First-principles data

Crystal, Symmetry, Theory, Computed least direct gap [eV]
Sr2NiIrO6, "P21/c, no. 14", HSE06, 2.00